Calculations on cubic IrBiS [P2_13] with LDA yield a calculated Eg^dir of 1.099 eV.

With GGA-PBEsol, we obtain for hexagonal LaPt4Ni [P6/mmm] a formation enthalpy of -0.69 eV atom⁻¹.